{"formula": "MgCu2-type ZrW2", "xc": "PBEsol", "cell volume V (24 atoms) [Å³]": 436.1}
{"formula": "KCoO2", "sg": "I-42d", "xc": "r2SCAN+U", "cell volume V [Å³]": 250.6, "number of atoms in the cell": 16, "volume per atom [Å³]": 15.66}
{"formula": "Rh3Bi2As", "sg": "Cmc21", "xc": "r2SCAN", "cell volume V [Å³]": 458.6, "number of formula units Z": 4, "volume per atom [Å³]": 19.11}
{"formula": "Ge5Te3SeS", "sg": "R3m", "xc": "r2SCAN+rVV10", "cell volume V (hexagonal axes) [Å³]": 745.8, "number of formula units Z": 3}
{"formula": "Mn2FeCo3AlSi", "sg": "Pmm2", "xc": "r2SCAN", "cell volume V [Å³]": 90.88, "number of atoms in the cell": 8}
{"formula": "hexagonal LaCl3", "sg": "P63/m", "xc": "PET-OMat-S (machine-learned potential)", "cell volume V (8 atoms) [Å³]": 218.4}
{"formula": "PbSrSc4O8", "sg": "P-31m", "xc": "LAK", "cell volume V (Z = 1) [Å³]": 237.8}
{"formula": "Sc6CSe3S2", "sg": "C2/m", "xc": "r2SCAN", "cell volume V (24 atoms) [Å³]": 437.0}
{"formula": "TaRhGe", "sg": "Pnma", "xc": "r2SCAN", "cell volume V (Z = 4) [Å³]": 182.9}
{"formula": "Os3O5(OH)", "sg": "Pmn21", "xc": "r2SCAN", "cell volume V [Å³]": 198.0, "number of formula units Z": 2}
{"formula": "CrMnPGe", "sg": "P3m1", "xc": "PET-OMat-S (machine-learned potential)", "remark": "not the ground state", "cell volume V [Å³]": 51.99, "number of formula units Z": 1}
{"formula": "Be8MnAl7Si8N24", "sg": "P1", "xc": "r2SCAN", "cell volume V [Å³]": 436.3, "number of formula units Z": 1, "volume per atom [Å³]": 9.090}